Within BSE on r²SCAN, LaCO [C2/m] is found to have a linear dichroism of the O K edge of 1.03 Mb and a depth of the O K edge's first peak under the conduction band by the Bethe-Salpeter equation of 0.4 eV.
(NO)(PF6) (nitrosonium hexafluorophosphate) [P-1] was studied in BSE on r²SCAN, where its linear dichroism of the O K edge equals 15.57 Mb and its depth of the O K edge's first peak under the conduction band by the Bethe-Salpeter equation equals 8.0 eV.